Crystal & Symmetry & Method & Density [g/cm³] & Energy above competing phases [meV/atom] & Cohesive energy [eV/atom] \\
\hline
Al₄GeS₇ & Pmn2₁ & r²SCAN & 2.34 & 56 & 4.27 \\